First-principles data

- CuAu-I AlGaAs2: DFT (PBE) unit-cell volume 96.25 Å³, number of atoms in the cell 4, volume per atom 24.06 Å³
- Ba2La2NiAs4 in Pm: r2SCAN meta-GGA unit-cell volume 543.1 Å³, number of atoms in the cell 18, volume per atom 30.17 Å³
- KTlTe2 in I-4: DFT (PBEsol) unit-cell volume (32 atoms) 1052 Å³, volume per atom 32.88 Å³
- CoPtAl2 in P4/mmm: DFT (PBE) unit-cell volume (Z = 1) 52.91 Å³, volume per atom 13.23 Å³
- Sn3Ge2C in I-4m2: DFT (PBEsol) unit-cell volume 286.2 Å³, number of atoms in the cell 12
- PdTiO3 in R-3: r²SCAN+U unit-cell volume (hexagonal axes, 30 atoms) 340.2 Å³
- Fr2KCrH6 in Fm-3m: r2SCAN meta-GGA unit-cell volume 740.8 Å³, number of atoms in the cell 40
- MgHgTe2 in R3m: HSEsol unit-cell volume (hexagonal axes) 401.8 Å³, number of formula units Z 3
- C7NClF4 in Pca21: r²SCAN+rVV10 unit-cell volume (Z = 4) 686.4 Å³
- Rb4SiCN4 in C2/m: PET-MAD-S 1.6 (machine-learned potential) unit-cell volume (20 atoms) 462.1 Å³
- LiNbO3-type nickel titanium oxide: r²SCAN+U unit-cell volume (hexagonal axes) 303.3 Å³, number of formula units Z 6
- 1T-niobium ditelluride: rVV10 unit-cell volume (3 atoms) 83.82 Å³, volume per atom 27.94 Å³